Simulation summary

C₁₆H₁₂I₂N₄ (space group P2₁/c, no. 14); r²SCAN+rVV10; volume of the conventional unit cell (Z = 2) 790.2 Å³
GaSb (gallium antimonide) (space group R3̄m, no. 166); PBEsol; unit cell volume (hexagonal axes, 6 atoms) 137.5 Å³